Computed values

crystal  symmetry  theory  remark  result
HfSe2I2  P-1  BEEF-vdW  -  unit-cell volume (Z = 2) 352.7 Å³; volume per atom 35.27 Å³
tetragonal LaLi  P4/mmm, tetragonal  PET-OMAD-S (machine-learned potential)  -  unit-cell volume 55.56 Å³; number of atoms in the cell 2
W3GaAl3Ge2  C2  DFT (r2SCAN)  -  volume of the conventional unit cell 269.3 Å³; number of atoms in the cell 18; volume per atom 14.96 Å³
monoclinic ordered CdS₀.₈Se₀.₂  Cm, monoclinic  PET-OMAD-S (machine-learned potential)  -  volume of the conventional unit cell (20 atoms) 507.5 Å³
hexagonal NbN (niobium mononitride)  P6₃mc, hexagonal  PET-OMAD-S (machine-learned potential)  -  volume of the conventional unit cell 51.31 Å³; number of formula units Z 2; volume per atom 12.83 Å³
triclinic Fe₂₁Ga₇O₄₀  P1, triclinic  r2SCAN+U  -  volume of the conventional unit cell (68 atoms) 733.7 Å³; volume per atom 10.79 Å³
2H-copper scandium oxide  P6₃/mmc, hexagonal  r2SCAN+U+rVV10  -  unit-cell volume 101.1 Å³; number of atoms in the cell 8
orthorhombic CdCsSe₃Sm  Cmcm, orthorhombic  DFT-PBEsol  -  cell volume V (24 atoms) 752.2 Å³
rhombohedral O₃TiV  R3c, rhombohedral  DFT-PBEsol  -  volume of the conventional unit cell (hexagonal axes) 300.0 Å³; number of atoms in the cell 30
monoclinic BaO₈Ru₂  C2/m, monoclinic  DFT (r2SCAN)  -  unit cell volume 360.1 Å³; number of formula units Z 2; volume per atom 16.37 Å³
orthorhombic GaLaRu  Pnma, orthorhombic  DFT (r2SCAN)  -  unit cell volume 246.4 Å³; number of formula units Z 4
orthorhombic Br₂Cl₂Cs₂F₂Ge  Fmmm, orthorhombic  hybrid DFT (HSE06)  -  conventional cell volume (36 atoms) 1136 Å³
Pd (palladium)  -  DFT (LDA)  -  cell volume V (4 atoms) 56.62 Å³
cubic Cu₇In  Fm-3m, cubic  PET-MAD-S 1.6 (machine-learned potential)  -  unit cell volume (32 atoms) 406.2 Å³
orthorhombic Cu₃MgO₄  Amm2, orthorhombic  rev-vdW-DF2  -  cell volume V (16 atoms) 185.1 Å³; volume per atom 11.57 Å³
cubic Mg₂Si (magnesium silicide)  Fm-3m, cubic  LAK  -  volume of the conventional unit cell (Z = 4) 251.7 Å³
rhombohedral Ge₂O₆SnZr  R3m, rhombohedral  DFT-PBEsol  -  cell volume (hexagonal axes, 30 atoms) 419.1 Å³; volume per atom 13.97 Å³
hexagonal I₂OTh  P6₃/mmc, hexagonal  r2SCAN+rVV10  -  volume of the conventional unit cell (8 atoms) 230.6 Å³; volume per atom 28.83 Å³
marshite (cuprous iodide)  -  HSE06+D3  -  unit-cell volume 212.1 Å³; number of formula units Z 4
tetragonal As₂Mn₃O₂Sr₂  I-4m2, tetragonal  SOGGA  -  conventional cell volume 290.6 Å³; number of atoms in the cell 18
orthorhombic ordered Si₀.₅Sn₀.₅  C222, orthorhombic  DFT (r2SCAN)  -  volume of the unit cell 691.1 Å³; number of atoms in the cell 32
orthorhombic In (indium)  Immm, orthorhombic  SevenNet-0 (machine-learned potential)  doubtful: it relaxed to a cell whose proportions differ from the given one's by over 8%  unit cell volume (2 atoms) 55.34 Å³
cubic PtYb  Pm-3m, cubic  hybrid DFT (HSE06)  -  unit cell volume 42.45 Å³; number of atoms in the cell 2
monoclinic Ag₂MnTe₃  C2/c, monoclinic  r2SCAN+rVV10  -  unit cell volume 605.8 Å³; number of atoms in the cell 24; volume per atom 25.24 Å³
tetragonal In₃Pd₂Rh  P4/mmm, tetragonal  rVV10  -  unit-cell volume 108.8 Å³; number of formula units Z 1
Al7N5  P3m1  DFT (r2SCAN)  -  cell volume V (Z = 1) 142.6 Å³; volume per atom 11.88 Å³
rhombohedral Mg₂Se₂Te₃Zn₃  R3m, rhombohedral  hybrid DFT (HSE06)  -  unit-cell volume (hexagonal axes) 846.2 Å³; number of formula units Z 3
C8H14O6Te2  P-1  HSE06+D3  -  conventional cell volume 288.1 Å³; number of formula units Z 1
YPt2Li  I4/mmm  r2SCAN+SOC  -  unit cell volume 139.4 Å³; number of formula units Z 2
monoclinic As₂PdSb  C2/m, monoclinic  DFT (r2SCAN)  -  unit-cell volume (8 atoms) 167.2 Å³; volume per atom 20.90 Å³
GdCdAl3  I4mm  DFT (r2SCAN)  -  cell volume V (Z = 2) 207.6 Å³
monoclinic BiGe₂SbSe₅  Cm, monoclinic  DFT (r2SCAN)  -  conventional cell volume (Z = 2) 495.8 Å³